{"compound": "strontium peroxide (001) [I4/mmm] on calcium magnesium nitride (10-11) [P-3m1]", "method": "r²SCAN+rVV10 with HSE06 band edges", "valence offset (film less substrate) [eV]": -2.44, "conduction offset (film less substrate) [eV]": -1.04}
{"compound": "P63mc AlN(10-10) on C2/c Y2GeO5(20-1)", "method": "r²SCAN+rVV10 with HSE06 band edges", "valence offset (film less substrate) [eV]": 0.99, "conduction offset (film less substrate) [eV]": 0.78}
{"compound": "HgCdTe2 (100) [P-4m2] [zincblende (110)] on copper tantalum telluride (110) [P-43m]", "method": "r²SCAN+rVV10 with HSE06 band edges", "valence offset (film less substrate) [eV]": -0.0574, "conduction offset (film less substrate) [eV]": -1.26}
{"compound": "Pn-3m SiC2N4(100) on I41/a ZrGeO4(001)", "method": "r²SCAN+rVV10 with HSE06 band edges", "valence offset (film less substrate) [eV]": 1.21, "conduction offset (film less substrate) [eV]": 0.953}
{"compound": "P-3m1 BaMg2Bi2(0001) on P-1 Mg2V2O7(001)", "method": "r²SCAN+rVV10 with HSE06 band edges", "valence offset (film less substrate) [eV]": 4.14, "conduction offset (film less substrate) [eV]": 0.49}
{"compound": "barium molybdate (001) [I41/a] on cesium lead chloride (100) [Pm-3m]", "method": "r²SCAN+rVV10 with HSE06 band edges", "valence offset (film less substrate) [eV]": -2.70, "conduction offset (film less substrate) [eV]": 1.27}
{"compound": "tungsten diselenide (0001) [P63/mmc] on barium trisulfide (100) [P-421m]", "method": "r²SCAN+rVV10 with HSE06 band edges", "valence offset (film less substrate) [eV]": 0.704, "conduction offset (film less substrate) [eV]": -0.332}
{"compound": "cadmium selenide (10-10) [P63mc] on magnesium stannide (111) [Fm-3m]", "method": "r²SCAN+rVV10 with HSE06 band edges", "valence offset (film less substrate) [eV]": -1.49, "conduction offset (film less substrate) [eV]": -0.07}
{"compound": "Pna21 CdP2(100) on R-3 BaSnF6(10-10)", "method": "r²SCAN+rVV10 with HSE06 band edges", "valence offset (film less substrate) [eV]": 6.36, "conduction offset (film less substrate) [eV]": 0.724}
{"compound": "P63/mmc LiO(0001) on I-42m Cu2CdSiTe4(103)", "method": "r²SCAN+rVV10 with HSE06 band edges", "valence offset (film less substrate) [eV]": 0.197, "conduction offset (film less substrate) [eV]": 3.42}
{"compound": "copper gallium telluride (110) [I-42d] on InGaAs2 (100) [P-4m2] [zincblende (110)]", "method": "r²SCAN+rVV10 with dielectric-dependent hybrid r²SCAN band edges", "remark": "not checked against measurements", "valence offset (film less substrate) [eV]": 0.24, "conduction offset (film less substrate) [eV]": 0.79}
{"compound": "zinc silicon nitride (010) [Pna21] on disilicon dinitride oxide (110) [Cmc21]", "method": "r²SCAN+rVV10 with HSE06 band edges", "valence offset (film less substrate) [eV]": 0.743, "conduction offset (film less substrate) [eV]": -1.03}
{"compound": "indium niobate (110) [P2/c] on indium phosphide (110) [F-43m]", "method": "r²SCAN+rVV10 with HSE06 band edges", "valence offset (film less substrate) [eV]": -2.60, "conduction offset (film less substrate) [eV]": 0.884}
{"compound": "GST124 (0001) [R-3m] on Y3TaO7 (110) [C2221]", "method": "r²SCAN+rVV10 with HSE06 band edges", "valence offset (film less substrate) [eV]": 2.94}
{"compound": "RbAgO (110) [I4/mmm] on Sm2O2Se (01-11) [P-3m1]", "method": "r²SCAN+rVV10 with HSE06 band edges", "remark": "4f levels left out", "valence offset (film less substrate) [eV]": -1.03, "conduction offset (film less substrate) [eV]": -1.12}
{"compound": "boron nitride (0001) [P63/mmc] on GST (0001) [P-3m1]", "method": "r²SCAN+rVV10 with HSE06 band edges", "valence offset (film less substrate) [eV]": -1.91, "conduction offset (film less substrate) [eV]": 3.27}